Nb(100) with an AuSn(10-11) overlayer by r²SCAN+rVV10 -> work of separation 3.42 J/m2, shortest nearest-neighbor distance across the interface 2.75 Å
Rh(111) with a Ru(0001) overlayer by r²SCAN+rVV10 -> work of separation 5.87 J/m2, shortest nearest-neighbor distance across the interface 2.65 Å, contact potential V_c -0.0793 eV